First-principles data

According to PET-OMat-S (machine-learned potential), Si11Sn3 (space group I-4m2) has a lowest optical phonon at the zone centre (negative if imaginary) of 51.22 cm⁻¹, a mean lattice thermal conductivity at 300 K of 28.50 W/(m K), a lattice thermal conductivity across the c axis at 300 K of 36.87 W/(m K) and a mean lattice thermal conductivity at 300 K with a single isotope of each element of 30.78 W/(m K).